ZrTi2Te6 (P-31m)
functional: optB88-vdW
unit-cell volume: 257.7 Å³
number of atoms in the cell: 9

NaMg2AlO4 (Pmn21)
functional: HSE06
volume of the conventional unit cell: 192.0 Å³
number of atoms in the cell: 16

Cu2InO4 (C2/m)
functional: r²SCAN
volume of the unit cell: 161.1 Å³
number of formula units Z: 2
volume per atom: 11.51 Å³

In3Al3As2Sb4 (P3m1)
functional: SOGGA11
volume of the conventional unit cell (12 atoms): 361.7 Å³
volume per atom: 30.14 Å³

Y2Pd4InGe3 (P-4m2)
functional: r²SCAN
unit-cell volume: 189.7 Å³
number of formula units Z: 1

Mn2RuC6P6 (P-31m)
functional: r²SCAN
remark: not the ground state
cell volume V (Z = 1): 303.4 Å³

LaSc2Ga2 (I4/mmm)
functional: PBEsol
unit-cell volume: 233.5 Å³
number of atoms in the cell: 10
volume per atom: 23.35 Å³

Ca2SnSiO6 (C2/m)
functional: MACE-MPA-0 (machine-learned potential)
cell volume: 223.3 Å³
number of formula units Z: 2